With DFT (r2SCAN), we obtain for the copper silicide Cu4Si3 (space group #119) a conventional cell volume of 2167 Å³ and a number of atoms in the cell of 154. With r2SCAN+rVV10, we obtain for the copper ruthenium sulfide Cu2RuS3 (space group #139) a conventional cell volume of 175.2 Å³ and a number of atoms in the cell of 12. With DFT (r2SCAN), we obtain for Cr5Te6Se2 (space group #12) a conventional cell volume (Z = 2) of 637.3 Å³. Calculations on CePt3Be2 intermetallic (space group #191) with DFT (r2SCAN) yield a conventional cell volume (Z = 1) of 92.34 Å³.